First-principles data

Cu2Ga2Te3S [C2]
functional: strained cells' levels (r2SCAN, without spin-orbit coupling)
hole deformation potential: 2.2 eV